RuNiHf2Sb2 (#122) | r2SCAN shifted to the HSE06 gap | static refractive index n(0): 4.03 | optical permittivity ε_opt: 16.3 | RI at 589 nm: 5.01 | double refraction at long wavelengths: 0.014 | birefringence at a wavelength of 589 nm: 0.326 | E_onset (direct absorption, α = 1/μm): 1.47 eV